{"compound": "rhombohedral C3 Ge2 Nb3 Sn2", "space_group": "R3m, rhombohedral", "method": "LDA", "unit-cell volume (hexagonal axes, 30 atoms) [Å³]": 515.8}
{"compound": "monoclinic In2 P1 Sb1", "space_group": "Cm, monoclinic", "method": "SevenNet-l3i5 (machine-learned potential)", "unit-cell volume [Å³]": 500.3, "number of formula units Z": 4}
{"compound": "orthorhombic B4 C2 Co3 Rh1 Y2", "space_group": "C222, orthorhombic", "method": "SevenNet-0 (machine-learned potential)", "unit-cell volume [Å³]": 269.2, "number of formula units Z": 2, "volume per atom [Å³]": 11.22}
{"compound": "tetragonal Pd1 Rh1", "space_group": "P4/mmm, tetragonal", "method": "MACE-MPA-0 (machine-learned potential)", "unit-cell volume (2 atoms) [Å³]": 29.49}
{"compound": "orthorhombic Al1 Ca1 Cd1 Fe1 O5", "space_group": "P212121, orthorhombic", "method": "r²SCAN", "unit-cell volume [Å³]": 426.2, "number of formula units Z": 4}
{"compound": "tetragonal Ag1 Au6 Pd1", "space_group": "I4/mmm, tetragonal", "method": "PET-MAD-S 1.6 (machine-learned potential)", "unit-cell volume (Z = 2) [Å³]": 278.2}
{"compound": "Co2CrVO8", "space_group": "Cm", "method": "r²SCAN+U", "unit-cell volume [Å³]": 271.7, "number of formula units Z": 2, "volume per atom [Å³]": 11.32}
{"compound": "cubic Ac1 O3 V1", "space_group": "Pm-3m, cubic", "method": "r²SCAN", "unit-cell volume (Z = 1) [Å³]": 62.15, "volume per atom [Å³]": 12.43}
{"compound": "hexagonal Ga3 Ir2 Mg2 Sc1", "space_group": "P-6m2, hexagonal", "method": "PBE", "unit-cell volume (8 atoms) [Å³]": 140.6}
{"compound": "tetragonal Cd1 O4 Rb2 Sn1", "space_group": "I-4, tetragonal", "method": "r²SCAN", "unit-cell volume [Å³]": 310.1, "number of atoms in the cell": 16}
{"compound": "tetragonal ordered SrZr0.5Ti0.5O3", "space_group": "P4/mmm, tetragonal", "method": "MACE-MPA-0 (machine-learned potential)", "unit-cell volume [Å³]": 134.9, "number of atoms in the cell": 10}
{"compound": "phenacite-type Ge3N4", "method": "PET-MAD (a learned potential that was trained on r²SCAN), at its own relaxed structure and not DFT's", "unit-cell volume [Å³]": 172.3, "number of formula units Z": 2}
{"compound": "orthorhombic B4 Fe2 Mo1", "space_group": "Immm, orthorhombic", "method": "SevenNet-l3i5 (machine-learned potential)", "unit-cell volume (14 atoms) [Å³]": 116.5}
{"compound": "rhombohedral Be1 Bi2 Ge1", "space_group": "R3m, rhombohedral", "method": "LDA", "unit-cell volume (hexagonal axes) [Å³]": 320.5, "number of atoms in the cell": 12}
{"compound": "HfGe", "space_group": "Fm-3m", "method": "r²SCAN", "unit-cell volume (8 atoms) [Å³]": 158.9}
{"compound": "rhombohedral C1 N4 Nb1 V4", "space_group": "R3m, rhombohedral", "method": "GFN1-xTB (tight binding)", "unit-cell volume (hexagonal axes) [Å³]": 242.8, "number of atoms in the cell": 30}
{"compound": "trigonal Mo1 N2 V1", "space_group": "P-3m1, trigonal", "method": "PBEsol", "unit-cell volume (Z = 1) [Å³]": 36.49}
{"compound": "monoclinic Cl2 Mo1", "space_group": "C2/m, monoclinic", "method": "r²SCAN+U+rVV10", "unit-cell volume (12 atoms) [Å³]": 289.6}
{"compound": "tetragonal Al1 Ir1 Rh1 Ti1", "space_group": "I-4m2, tetragonal", "method": "r²SCAN+SOC", "unit-cell volume [Å³]": 113.0, "number of atoms in the cell": 8}
{"compound": "zincblende CdS", "method": "Stillinger-Weber (force field)", "unit-cell volume [Å³]": 198.7, "number of atoms in the cell": 8}
{"compound": "In2Al3As5", "space_group": "I-4m2", "method": "r²SCAN", "unit-cell volume [Å³]": 499.0, "number of atoms in the cell": 20}
{"compound": "monoclinic Mn5 Na6 Te8", "space_group": "C2, monoclinic", "method": "r²SCAN", "unit-cell volume [Å³]": 1164, "number of atoms in the cell": 38}
{"compound": "orthorhombic La3 S4 Y1", "space_group": "Cmmm, orthorhombic", "method": "r²SCAN", "unit-cell volume (16 atoms) [Å³]": 390.7}
{"compound": "CuCrSe2", "space_group": "R3m", "method": "r²SCAN", "unit-cell volume (hexagonal axes) [Å³]": 229.1, "number of formula units Z": 3}